hybrid DFT (HSE06) gives HgTe (F-43m, no. 216) (-1% uniaxial strain along [111]) an E_strained − E_unstrained of -0.282 meV per atom and a σ (uniaxial, tension positive) of -0.426 GPa.
r²SCAN+rVV10 gives AgInZrSe3 (P21/m, no. 11) a computed band-gap energy of 0.47 eV.
DFT (r2SCAN) predicts that Fe2Rh9Ir (P4/mmm, no. 123) has a Drude plasma frequency of 4.45 eV, an rms band velocity at the Fermi level of 3.23 ×10⁵ m/s, a ρλ of 8.90 ×10⁻¹⁶ Ω m², a smallest principal plasma frequency of 2.98 eV, a largest principal plasma frequency of 5.02 eV and a ρλ along the most favorable axis of 7.17 ×10⁻¹⁶ Ω m².
hybrid DFT (HSE06) gives a Pm-for-Zn substitution (Pm_Zn) in MgZn3Se4 (I-42m, no. 121) (site 4d at 0 0.5 0.25) (remark: 4f levels left out) an E(+/0) - E_VBM of 2.65 eV and an E_CBM - E(+/0) of 0.03 eV.